Simulation summary

Pt2AlGe [P21/c] by r²SCAN → unit cell volume (Z = 4) 255.7 Å³
Zr4Zn2ON [Amm2] by GGA-PBEsol → unit cell volume 241.8 Å³, number of formula units Z 2
LaNiO3 [R-3c] by r²SCAN → unit cell volume (hexagonal axes) 338.0 Å³, number of atoms in the cell 30
ScAgGa [P-62m] by r²SCAN → unit cell volume 164.8 Å³, number of formula units Z 3